tetradymite-type Bi2Te2Se
functional: r2SCAN+rVV10
me*: 0.13 m0

Mo2Re2S7Te in Pm
functional: DFT-LDA
mean atomic volume: 17.5 Å³ per atom

C20H32Cl2MnN4O12 in P-1
functional: r2SCAN+rVV10
depth of the opposite-spin VBM below the overall VBM: 1.21 eV
width of the fully spin-polarized energy window above the CBM: 0.00 eV

CuAsO4 in I41md
functional: r²SCAN
ΔEf: -0.95 eV/atom

Co2NbGe2 in I4/mmm
functional: r²SCAN
ΔEf: -0.09 eV/atom

NiMnP2O7(20-1) in C2, O termination above O, half a layer of NiMnP2O2 and O, from the bulk band edges
functional: HSE
VBM depth below vacuum: 8.23 eV

film of Rh(001) on baddeleyite-type HfO2(−111)
functional: r2SCAN+rVV10
remark: this method failed a lab check: a work of adhesion's change between two substrates
interface separation energy: 1.63 J/m²
adhesion work (no more than twice the surface energy of the metal): 1.63 J/m²
wetting angle θ: 118 degrees

La3RhIrPdSn3 in P-6
functional: r²SCAN
N_5d(EF) of La in states/(eV·La atom): 0.59
N_4f(EF) of La in states/(eV·La atom): 0.080
N_4d(EF) of Rh in states/(eV·Rh atom): 0.48
N_5d(EF) of Ir in states/(eV·Ir atom): 0.44
N_4d(EF) of Pd in states/(eV·Pd atom): 0.15
N_5s(EF) of Sn in states/(eV·Sn atom): 0.017

Nb4InSnC2 in P-6m2
functional: r²SCAN
interband ε2 at 0.5 eV: 56
interband ε2 at 0.75 eV: 43
interband ε2 at 1 eV: 40
interband ε2 at 1.25 eV: 23
interband ε2 at 1.5 eV: 19
interband ε2 at 2 eV: 17

ScCuGe in P-62m
functional: r²SCAN
highest phonon energy ħω_max: 37 meV

MgIn2GeN4 in Pmm2
functional: DFT-LDA
density of states N(E) averaged over approximately EF ± 0.2 eV: 0.053 states/eV per atom

Ti5Ru4Cu in P4/mmm
functional: r²SCAN
unscreened plasma frequency: 3.59 eV
RMS Fermi velocity: 3.79 ×10⁵ m/s
ρ·λ: 16.7 ×10⁻¹⁶ Ω m²
minimum plasma energy ħω_p: 2.88 eV
ωp,max: 3.90 eV
product of bulk resistivity and mean free path (ρ0λ) along the optimal axis: 14.5 ×10⁻¹⁶ Ω m²